First-principles data

orthorhombic AuNaO2 (Cmcm, No. 63) | r2SCAN meta-GGA | cell volume V (Z = 4) 213.0 Å³
MoAu5 (Cmmm) | DFT (PBEsol) (remark: not the ground state) | cell volume V 202.2 Å³ | number of atoms in the cell 12 | volume per atom 16.85 Å³
PdCu4Sn (F-43m) | r2SCAN meta-GGA | unit-cell volume 327.2 Å³ | number of atoms in the cell 24
Zn3SeTe2 (C2221) | MACE-MPA-0 (machine-learned potential) | unit cell volume (24 atoms) 663.4 Å³